Calculated properties

Pt2ZrGe (space group No. 63) by r2SCAN meta-GGA → Pt 5d contribution to N(E_F) in states per eV per Pt atom 0.29, Zr 4d contribution to N(E_F) in states per eV per Zr atom 0.64, Ge 4s contribution to N(E_F) in states per eV per Ge atom 0.018, Ge 4p contribution to N(E_F) in states per eV per Ge atom 0.31
CsBiO3 (space group No. 148) by r2SCAN meta-GGA → average QTAIM atomic volume of Cs 33.6 Å³, average QTAIM atomic volume of Bi 13.8 Å³, average QTAIM atomic volume of O 16.9 Å³